Simulation summary

Formula, Space group, Theory, High-frequency dielectric constant ε∞, Ionic permittivity, Refractive index (RI), Optical anisotropy Δn, Electronic zero-frequency reflectivity R(0), Electronic polarizability [Å³ per formula unit]
ZnNiSi2O6, C2/c, r2SCAN+U and HSE06, 3.04, 4.02, 1.74, 0.043, 0.074, 10.4